La2PdS3 [C2/c] by r2SCAN+rVV10 → mean on site force constant (La) 120 N/m, mean on site force constant (Pd) 87 N/m, mean on site force constant (S) 111 N/m
K₂Mg(H₂P₂O₇)₂·2H₂O [P-1, #2] by r²SCAN → mean on site force constant (K) 29 N/m, mean on site force constant (Mg) 175 N/m, mean on site force constant (H) 219 N/m, mean on site force constant (P) 1054 N/m, mean on site force constant (O) 416 N/m